AgCu<sub>3</sub>V<sub>6</sub> (No. 38), +1% equibiaxial strain in (100)
functional: r2SCAN
mean atomic volume: 13 Å³/atom

C10H9I3N2 (P-1)
functional: r2SCAN+rVV10
I 5p electron count per atom (filled states): 5.2
occupied I 5p band center relative to the valence band maximum: -1.30 eV

IrDyF<sub>7</sub> (No. 4)
functional: r2SCAN
remark: 4f levels left out
E_above_hull: 0.0 meV/atom
theoretical density: 6.31 g/cm3
net non-4f magnetic moment: 1 μB per formula unit
formation energy with SOC: -2.946 eV atom⁻¹

CrVO4-type TiPO<sub>4</sub> (No. 63)
functional: r2SCAN+U
specific heat capacity at constant volume c<sub>V</sub> (T = 298 K): 0.670 kJ/(kg K)

IrCoSc (No. 74)
functional: r2SCAN
volume-normalised absorption cross-section of a small spherical particle in water over 400–700 nm: 12 μm²/μm³
volume-normalised absorption cross-section of a small spherical particle in water over 700–1350 nm: 3.9 μm²/μm³

Ga<sub>2</sub>In<sub>2</sub>Mg<sub>3</sub> (No. 12)
functional: r2SCAN
Fermi-level density of states: 0.36 per eV per atom

CuSi<sub>2</sub>P<sub>3</sub> (No. 9)
functional: r2SCAN
strongest infrared line wavenumber: 519 cm-1
highest infrared intensity among the vibrational modes: 406 km/mol
total integrated IR intensity: 1708 km/mol
maximum polar-mode LO frequency ω<sub>LO</sub>: 535 cm-1

(10-10)-oriented InRhU surface (No. 189), top layer a half-occupied layer of InRhU, then In
functional: r2SCAN
surface energy: 1.3 J m⁻²

Ti5Cd4C3 (R-3m)
functional: PBEsol
resistivity ρ at 300 K: 16 micro-ohm cm

CdHfN2 (R-3m), on the lattice of ZnHfN2
functional: SOGGA
theoretical energy gap: 0.7 eV

Ir<sub>2</sub>ZnTe<sub>4</sub> (No. 227), T = 300 K
functional: r2SCAN+rVV10
median phonon MFP for thermal transport: 190 nm
median velocity of the phonons responsible for heat conduction: 2.0 km s⁻¹
median relaxation time τ of the heat carriers: 83 ps

Ga<sub>6</sub>CoSr (No. 123)
functional: r2SCAN
mean atomic volume: 18 Å³/atom

In<sub>4</sub>CuSc<sub>5</sub> (No. 123)
functional: r2SCAN
ħω_p (intraband, unscreened): 3.53 eV
lowest principal unscreened plasma frequency: 2.61 eV
lowest plasmon energy ħω_pl: 12.91 eV
percentage of solar radiation absorbed by an opaque slab: 47 %
visible light transmittance of a 10 nm film: 26 %
hyperbolic window width: 0.00 eV

amorphous Ta71Hf29 oxide
functional: r2SCAN+rVV10
remark: a learned potential made the glass
harmonic heat capacity at 500 K: 0.338 kJ/(kg K)
harmonic heat capacity at 600 K: 0.351 kJ/(kg K)

4H-CdTe (P63mc)
functional: r2SCAN
net magnetization: 0.0 μ_B/atom

NbMg<sub>30</sub>CuO<sub>32</sub> (No. 123)
functional: r2SCAN + SOC
spin-orbit-induced spin splitting in the valence band: 0.00 meV
spin-splitting coefficient α<sub>VB</sub>: 0.00 eV Å
spin splitting Δ<sub>CB</sub>: 0.00 meV
spin-splitting coefficient α<sub>CB</sub>: 0.00 eV Å